Calculated properties

At the r2SCAN+rVV10 level, TiVC2 in R-3m shows a total magnetic moment of 0.00 μB per formula unit. According to r2SCAN+rVV10, Ba3Sr(O2)4 in R-3 has a total magnetic moment of 0.00 μB per formula unit. According to HSE06+D3, Sn2Te3 in Pnma has a total magnetic moment of 0.00 μB per formula unit. At the r2SCAN+rVV10 level, MgCdTe2 in Pna2_1 shows a total magnetic moment of 0.00 μB per formula unit. According to DFT-r2SCAN, tetragonal SrRuO3 in I4/mcm has a total magnetic moment of 2.01 μB per formula unit. At the DFT-r2SCAN level, KPd2Si2 in I4/mmm shows a total magnetic moment of 0.00 μB per formula unit. According to r2SCAN+rVV10, Ag4MnO3S in P1 has a total magnetic moment of 0.01 μB per formula unit. According to DFT-r2SCAN, BaLa4Si3O13 in P-6 has a total magnetic moment of 0.00 μB per formula unit. According to SCAN+rVV10, Co2Ag3Ir3 in Amm2 (remark: another spin order may be lower) has a total magnetic moment of 5.34 μB per formula unit. According to WC, IrCoNiAl in F-43m (remark: another spin order may be lower) has a total magnetic moment of 2.16 μB per formula unit. According to r2SCAN+rVV10, BiSb3O9 in P2_1/m has a total magnetic moment of 0.00 μB per formula unit. According to DFT-r2SCAN, Na2BeF4 in P2_1/c has a total magnetic moment of 0.00 μB per formula unit. According to r2SCAN+rVV10, K2MgH4 in I4/mmm has a total magnetic moment of 0.00 μB per formula unit. At the DFT-r2SCAN level, WMo3O8 in P1 shows a total magnetic moment of 0.1 μB per formula unit. At the DFT-r2SCAN level, Y2CoNi in Amm2 shows a total magnetic moment of 0.00 μB per formula unit. According to DFT-r2SCAN, Ti7MoN8 in Immm has a total magnetic moment of 0.00 μB per formula unit. According to r2SCAN+rVV10, pyrophanite (MnTiO3) in R-3 has a total magnetic moment of 0.00 μB per formula unit. At the DFT-r2SCAN level, CuZnF5 in P2_1/c shows a total magnetic moment of 0.00 μB per formula unit. According to vdW-DF-cx+U, MnAl2S2Se2 in P1 (remark: another spin order may be lower) has a total magnetic moment of 5.00 μB per formula unit. At the HISS level, NiCo2Pt in P4/mmm shows a total magnetic moment of 5.55 μB per formula unit. At the r2SCAN0 level, Li5BrF4 in I4/m shows a total magnetic moment of 0.00 μB per formula unit. According to DFT-r2SCAN, YCo6Ga6 in Immm has a total magnetic moment of 0.00 μB per formula unit. At the r2SCAN+rVV10 level, Cs2PtSe12 in P2_13 shows a total magnetic moment of 0.00 μB per formula unit. According to DFT-HSE06, PtCo4Ni3 in Pmm2 (remark: another spin order may be lower) has a total magnetic moment of 11.10 μB per formula unit. According to r2SCAN+rVV10, PuMg2Sb2 in P-3m1 has a total magnetic moment of 5.99 μB per formula unit. At the DFT-r2SCAN level, LuCuHfS4 in P4_122 shows a total magnetic moment of 0.00 μB per formula unit. At the WC level, Heusler TiCo2Al in Fm-3m shows a total magnetic moment of 0.98 μB per formula unit. At the r2SCAN0 level, Ca26MgO27 in Fm-3m shows a total magnetic moment of 0.00 μB per formula unit. At the r2SCAN+D4 level, C5H10PN in Cm shows a total magnetic moment of 0.00 μB per formula unit. At the r2SCAN+U level, LiFeCr4O8 in F-43m shows a total magnetic moment of 1.00 μB per formula unit. At the r2SCAN+rVV10 level, AgPS3 in P4_2/mnm shows a total magnetic moment of 0.00 μB per formula unit. At the DFT-r2SCAN level, TiPt5Ga in P4/mmm shows a total magnetic moment of 0.00 μB per formula unit.